Computed values

crystal	space group	theory	remark	result
lanthanum zirconium oxide La$_{2}$ZrO$_{5}$	Pnma	r²SCAN	-	total magnetic moment 0.00 μB per formula unit
rubidium iridium lead hydride RbIrPbH$_{6}$	F-43m	PBEsol	-	magnetic moment per formula unit 0.00 μB
CaZrO	P3m1	r²SCAN	the magnetic order is undecided	magnetic moment 0.00 μB per formula unit
GeS	Pca21	rev-vdW-DF2	-	total spin moment 0.00 μB/formula unit
nickel zinc antimonide Ni$_{9}$Zn$_{7}$Sb$_{8}$	Fm-3m	PBE	-	magnetic moment 0.00 μB/formula unit
silver tetrafluoroaurate	I4/mcm	r²SCAN+rVV10	-	magnetic moment 0.00 μB per formula unit
B$_{4}$Cr$_{3}$SiV	Imm2	r²SCAN	-	total spin moment 0.00 μB/formula unit
L12 AlHf$_{3}$	-	PBE	-	total spin moment per formula unit 0.00 μB
K$_{2}$S$_{4}$SiZn	I-4	HSE06	-	net magnetic moment 0.00 μB/formula unit
Cr3WSb8	P422	LDA	another spin order may be lower	magnetic moment per formula unit 7.43 μB
PtSSe$_{3}$V	Pm	r²SCAN+D3(BJ)	another spin order may be lower	total magnetic moment 1.00 μB per formula unit
intermetallic VCu$_{8}$	I4/mmm	rSCAN	another spin order may be lower	net magnetic moment per f.u. 2.82 Bohr magnetons
barium calcium rhenium oxide Ba$_{2}$CaReO$_{6}$	P-1	r²SCAN	-	magnetic moment 0.00 μB per formula unit
S$_{2}$Te$_{2}$TiW	P-6m2	r²SCAN+rVV10+SOC	-	total magnetic moment 0.11 μB per formula unit
K2NaNiF6	I4/mmm	r²SCAN	-	total magnetic moment 1.0 μB per formula unit
yttrium manganese aluminum silicide Y$_{3}$MnAl$_{3}$Si$_{2}$	P-62m	r²SCAN	other calculations of this phase find no net moment	net moment 2.65 μB/formula unit